Calculated properties

Formula & Symmetry & Functional & Remark & Result \\
\hline
Sc4Al3GaO12 & P-1, No. 2 & SevenNet-0 (machine-learned potential) & - & unit cell volume 195.5 Å³; number of formula units Z 1 \\
MgGa2GeN4 & I-4 & PBE & - & unit cell volume 193.5 Å³; number of atoms in the cell 16 \\
HgS (mercury(II) sulfide) & Cmc21, No. 36 & PBEsol & - & unit cell volume (8 atoms) 202.9 Å³ \\
TaNbRu3 & Cmmm, No. 65 & PBEsol & - & unit cell volume 306.5 Å³; number of atoms in the cell 20 \\
Cu4Ga3AlTe8 & P-4m2 & r²SCAN+rVV10 & - & unit cell volume 431.5 Å³; number of formula units Z 1; volume per atom 26.97 Å³ \\
HfPd2 & P6222 & r²SCAN & - & unit cell volume 150.7 Å³; number of formula units Z 3; volume per atom 16.74 Å³ \\
Bi2MgTe4 & P3m1 & r²SCAN+rVV10 & - & unit cell volume 242.4 Å³; number of atoms in the cell 7; volume per atom 34.63 Å³ \\
ordered Ga0.4Al0.6P & Cm, No. 8 & MACE-MPA-0+D3(BJ) (machine-learned potential) & - & unit cell volume 404.2 Å³; number of atoms in the cell 20 \\
MgO & Fm-3m & PBE+D3 & - & unit cell volume (Z = 4) 74.99 Å³; volume per atom 9.373 Å³ \\
Cu2HgSnSe3Te & Cm & HISS & - & unit cell volume 413.9 Å³; number of formula units Z 2; volume per atom 25.87 Å³ \\
Cs2SeF2BrCl3 & Fmm2, No. 42 & PET-MAD-S 1.6 (machine-learned potential) & - & unit cell volume 1068 Å³; number of formula units Z 4; volume per atom 29.67 Å³ \\
Sc3AlAsS3 & Immm, No. 71 & HSE06 & - & unit cell volume (16 atoms) 292.5 Å³ \\
NaLi2FeAs2 & I-42d & r²SCAN & - & unit cell volume 458.2 Å³; number of atoms in the cell 24 \\
TiCo6Pb3Si3 & P3m1, No. 156 & PBE & - & unit cell volume (Z = 1) 191.8 Å³; volume per atom 14.76 Å³ \\
K2H2Te & C2/c & MACE-MPA-0 (machine-learned potential) & - & unit cell volume 562.0 Å³; number of atoms in the cell 20 \\
Ne & Pm-3n & r²SCAN+D3(BJ) & doubtful: two programs disagree under rVV10 & unit cell volume 146.8 Å³; number of atoms in the cell 8 \\
B2 YMg & Pm-3m, No. 221 & r²SCAN & - & unit cell volume 55.59 Å³; number of formula units Z 1 \\
TiTa2CN2 & P-3m1, No. 164 & r²SCAN+SOC & - & unit cell volume 62.68 Å³; number of atoms in the cell 6 \\
Sc4ZrCd5 & P4/mmm, No. 123 & HSE06 & - & unit cell volume 219.5 Å³; number of atoms in the cell 10 \\
Tl2GaTiBr6 & P-1, No. 2 & r²SCAN+U+rVV10 & - & unit cell volume (Z = 1) 313.9 Å³ \\
Ca2NbBiO6 & R3, No. 146 & r²SCAN & - & unit cell volume (hexagonal axes) 433.5 Å³; number of formula units Z 3 \\
bcc metallic silver & - & PBE+D2 & - & unit cell volume (2 atoms) 35.93 Å³ \\
SnSi9Ge2 & Fmm2, No. 42 & PET-MAD-S 1.6 (machine-learned potential) & - & unit cell volume (48 atoms) 1096 Å³ \\
SiP2O7 (silicon diphosphate) & P63/m, No. 176 & r²SCAN & - & unit cell volume (20 atoms) 232.0 Å³; volume per atom 11.60 Å³ \\